Calculated properties

AGGS (AgGaGeS4) (I-4, tetragonal), V_{Ge} defect by HSE06 → transition level (2+/0) above E_v 0.66 eV, transition level (2+/0) below E_c 2.41 eV, transition level (3-/4-) above E_v 2.49 eV, transition level (3-/4-) below E_c 0.58 eV
SnGa4Sb2Te (I-42m, tetragonal), at 8 gigapascals by Hartree-Fock → volume 27.5 Å3/atom